| compound | space group | functional | result |
|---|---|---|---|
| L10 PdZn | - | DFT (PBEsol) | room-temperature resistivity 3.8 μΩ·cm |
| CoBeB | Pnma | DFT (r2SCAN) | magnetization M 0.00 μ_B/atom |
| KRh2Sb2 | I4/mmm | DFT (r2SCAN) | mass per unit volume 6.43 g/cm^3; E_hull (compound itself excluded from the hull) -53 meV per atom; energy of cohesion 3.92 eV/atom; DOS at the Fermi level 0.34 per eV per atom |
| K3TaSe2S2 | Fmm2 | r²SCAN+rVV10 | calculated minimum direct energy gap 2.57 eV |